Calculated properties

At the PET-OMat-S (machine-learned potential) level, Na₂TlPSe₄ (#121) shows a unit cell volume (16 atoms) of 472.1 Å³.
According to r2SCAN+D3(BJ)-ATM, C7H6FN3O4S2 (P1) has a unit cell volume (Z = 1) of 254.2 Å³.
According to DFT-PBEsol, ordered Hg₀.₇₅Zn₀.₂₅S₀.₂₅Te₀.₇₅ (#160) has a unit cell volume (hexagonal axes, 24 atoms) of 726.4 Å³.
According to PET-OMat-S (machine-learned potential), the Sm-Ce compound SmCe (#123) has a unit cell volume of 63.34 Å³ and a number of formula units Z of 1.
At the DFT-PBEsol level, vanadium manganese silicide (V₂MnSi) (#225) shows a unit cell volume of 192.1 Å³ and a number of atoms in the cell of 16.
At the MS2 level, thenardite-type silver sulfate shows a unit cell volume of 766.1 Å³ and a number of formula units Z of 8.
According to DFT (r2SCAN), potassium zinc tin selenide (K₂ZnSn₂Se₆) (#130) has a unit cell volume of 1354 Å³, a number of formula units Z of 4 and a volume per atom of 30.78 Å³.
At the r2SCAN+U+rVV10 level, SrNiO3 (R32) shows a unit cell volume (hexagonal axes, 45 atoms) of 513.9 Å³.
At the DFT-PBEsol level, the V-Rh compound V₂Rh (#139) shows a unit cell volume of 79.47 Å³, a number of formula units Z of 2 and a volume per atom of 13.24 Å³.
At the HISS level, ordered Cd₀.₄Hg₀.₆Se (#160) shows a unit cell volume (hexagonal axes, 30 atoms) of 860.1 Å³ and a volume per atom of 28.67 Å³.
According to vdW-DF3-opt2, LaGe₂Al₂ (#139) has a unit cell volume (Z = 2) of 204.2 Å³.
At the r2SCAN+rVV10 level, HfSiC₂ (#115) shows a unit cell volume of 51.97 Å³, a number of formula units Z of 1 and a volume per atom of 12.99 Å³.